First-principles data

1. 21.2Nb2O5-8.5TiO2-70.3TeO2 glass (mol%): r²SCAN+rVV10 (remark: a learned potential made the glass) vibrational specific heat (harmonic, T = 500 K) 0.488 J/g·K, vibrational specific heat (harmonic, T = 600 K) 0.504 J/g·K
2. As31Ge16Se53 glass: r²SCAN+rVV10 (remark: a learned potential made the glass) vibrational specific heat (harmonic, T = 100 K) 0.220 J/g·K, vibrational specific heat (harmonic, T = 150 K) 0.266 J/g·K, vibrational specific heat (harmonic, T = 200 K) 0.288 J/g·K, vibrational specific heat (harmonic, T = 250 K) 0.300 J/g·K, vibrational specific heat (harmonic, T = 300 K) 0.307 J/g·K, vibrational specific heat (harmonic, T = 400 K) 0.315 J/g·K
3. Si34Se37Te29 glass: r²SCAN+rVV10 (remark: a learned potential made the glass) vibrational specific heat (harmonic, T = 100 K) 0.196 J/g·K, vibrational specific heat (harmonic, T = 150 K) 0.240 J/g·K, vibrational specific heat (harmonic, T = 200 K) 0.268 J/g·K, vibrational specific heat (harmonic, T = 250 K) 0.285 J/g·K, vibrational specific heat (harmonic, T = 300 K) 0.297 J/g·K, vibrational specific heat (harmonic, T = 400 K) 0.310 J/g·K
4. 50Ta2O5-50Y2O3 glass (mol%): r²SCAN+rVV10 (remark: a learned potential made the glass) vibrational specific heat (harmonic, T = 100 K) 0.148 J/g·K, vibrational specific heat (harmonic, T = 150 K) 0.218 J/g·K, vibrational specific heat (harmonic, T = 200 K) 0.272 J/g·K, vibrational specific heat (harmonic, T = 250 K) 0.312 J/g·K, vibrational specific heat (harmonic, T = 300 K) 0.341 J/g·K, vibrational specific heat (harmonic, T = 400 K) 0.378 J/g·K
5. amorphous Ta65La35 oxide: r²SCAN+rVV10 (remark: a learned potential made the glass) vibrational specific heat (harmonic, T = 500 K) 0.350 J/g·K, vibrational specific heat (harmonic, T = 600 K) 0.361 J/g·K
6. 90.1TiO2-9.9Al2O3 glass (mol%): r²SCAN+rVV10 (remark: a learned potential made the glass) vibrational specific heat (harmonic, T = 100 K) 0.234 J/g·K, vibrational specific heat (harmonic, T = 150 K) 0.391 J/g·K, vibrational specific heat (harmonic, T = 200 K) 0.520 J/g·K, vibrational specific heat (harmonic, T = 250 K) 0.618 J/g·K, vibrational specific heat (harmonic, T = 300 K) 0.692 J/g·K, vibrational specific heat (harmonic, T = 400 K) 0.789 J/g·K